Computed values

FeGeIrRu (space group P4/nmm) was studied in r2SCAN, where its magnetic moment equals 4.46 μB per formula unit. Within v2-sregTM, Ga2Mn2S5 (space group P-3m1) (remark: not the ground state) is found to have a magnetic moment of 9.91 μB per formula unit. Within PBE, BrNV (space group Cmmm) (remark: another spin order may be lower) is found to have a magnetic moment of 0.56 μB per formula unit. Within GAM, CrHfN2 (space group I41/amd) is found to have a magnetic moment of 2.95 μB per formula unit. Co2NiPtRu2 (space group P4/mmm) was studied in r2SCAN+rVV10 (remark: another spin order may be lower), where its magnetic moment equals 6.23 μB per formula unit. Ag6HfMg3Ti2 (space group Cmmm) was studied in HSE06 (remark: another spin order may be lower), where its magnetic moment equals 3.24 μB per formula unit. elpasolite-type F6FeH8N2Na was studied in r2SCAN+U, where its magnetic moment equals 0.00 μB per formula unit. monoclinic CLi2O3 was studied in optB86b-vdW, where its magnetic moment equals 0.00 μB per formula unit.